Compound	Space group	Functional	Result
Fe3V3W2Zr4	R-3m	DFT-PBEsol	volume of the conventional unit cell (hexagonal axes) 1121 Å³; number of formula units Z 6
NbRe4Ta3	I4/mmm	DFT-r2SCAN	volume of the conventional unit cell 259.2 Å³; number of formula units Z 2; volume per atom 16.20 Å³
Al3MnRh2	P4/mmm	DFT-r2SCAN	volume of the conventional unit cell (Z = 1) 80.21 Å³
Fe5S8Sn	R-3m	DFT-r2SCAN	volume of the conventional unit cell (hexagonal axes, Z = 3) 770.7 Å³; volume per atom 18.35 Å³